Computed values

At the PBEsol level, LaNiC2 (No. 38) shows a min. optical phonon freq. at Γ (imag. as negative) of 154.8 cm⁻¹, a directionally averaged linear coefficient of thermal expansion (CTE) at room temperature of 7.413 ppm/°C, an average Grüneisen parameter at room temperature of 1.316, a heat capacity at constant pressure (300 K) of 79.64 J/(mol K) and an entropy at 298.15 K of 89.88 J/(mol K). At the PBEsol level, In2GaAsSb2 (No. 8) shows a min. optical phonon freq. at Γ (imag. as negative) of 39.94 cm⁻¹, a directionally averaged linear coefficient of thermal expansion (CTE) at room temperature of 22.26 ppm/°C, an average Grüneisen parameter at room temperature of 2.344, a heat capacity at constant pressure (300 K) of 155.28 J/(mol K) and an entropy at 298.15 K of 291.06 J/(mol K).